DFT results

Task: estimate the PET-OMat-S (machine-learned potential) result for In<sub>2</sub>Zn<sub>2</sub>CaBa (space group P-3m1, #164).
Answer: wavenumber of the lowest-lying optical phonon at the Brillouin zone centre (negative if imaginary) 55.93 cm⁻¹

Q: What does r²SCAN give for Zr<sub>2</sub>Ba<sub>3</sub>O<sub>6</sub> (space group I4/mmm, #139)?
A: The per-atom electron population of the occupied Ba(5p) states is 5.9, the occupied Ba 5p band center relative to the Fermi level is -14.48 eV, the per-atom electron population of the occupied Zr(4d) states is 2.0, the occupied Zr 4d band center relative to the Fermi level is -5.57 eV, the per-atom electron population of the occupied O(2p) states is 5.1 and the occupied O 2p band center relative to the Fermi level is -5.50 eV.

Q: What does r²SCAN give for In<sub>8</sub>Ag<sub>4</sub>Sr (space group I4/mmm, #139)?
A: The product of resistivity and electron mean free path along the least favourable axis is 17.4 ×10⁻¹⁶ Ω m².

Task: estimate the r²SCAN result for Ni<sub>3</sub>Sc<sub>4</sub> (space group C2/m, #12).
Answer: CIE 1976 lightness 75, CIELAB red-green coordinate a* -1, CIELAB b* (+ yellow, − blue) 5 and chroma in the CIE L*a*b* colour space 5